According to PBEsol+DMFT, a (11-20)-oriented surface of hexagonal TiZnGa in P6_3/mmc, no. 194 (4.2 Å thick layer) has a Sommerfeld coefficient γ of 13.848 mJ/(mol K²). According to PBEsol+DMFT, monoclinic NiBi2 in C2/m, no. 12 has a Sommerfeld coefficient γ of 3.801 mJ/(mol K²). According to PBEsol+DMFT, orthorhombic Sc2Ru2Al in Immm, no. 71 has a Sommerfeld coefficient γ of 9.050 mJ/(mol K²). At the PBEsol+DMFT level, tetragonal CrSn2 in I4/mcm, no. 140 shows a Sommerfeld coefficient γ of 14.568 mJ/(mol K²). At the PBEsol+DMFT level, tetragonal RuNi2Pt2Pd in P4/mmm, no. 123 (under biaxial strain of -2% in the (001) plane) shows a Sommerfeld coefficient γ of 32.610 mJ/(mol K²). At the PBEsol+DMFT level, cubic strontium nickelate (SrNiO3) shows a Sommerfeld coefficient γ of 1.935 mJ/(mol K²). According to PBEsol+DMFT, a (110)-oriented surface of tetragonal V4CrIr5 in P4/mmm, no. 123 (7.6 Å thick layer) has a Sommerfeld coefficient γ of 48.03 mJ/(mol K²). According to PBEsol+DMFT, V2GaC MAX phase has a Sommerfeld coefficient γ of 6.636 mJ/(mol K²). At the PBEsol+DMFT level, Cu7Ru in Fm-3m shows a Sommerfeld coefficient γ of 14.408 mJ/(mol K²). According to PBEsol+DMFT, tetragonal Pd12Ag3Sn in P4/mmm, no. 123 has a Sommerfeld coefficient γ of 28.70 mJ/(mol K²). At the PBEsol+DMFT level, trigonal HfMoTi2S8 in P3m1, no. 156 shows a Sommerfeld coefficient γ of 4.27 mJ/(mol K²). According to PBEsol+DMFT, cubic TiWMoIr in F-43m, no. 216 has a Sommerfeld coefficient γ of 7.144 mJ/(mol K²).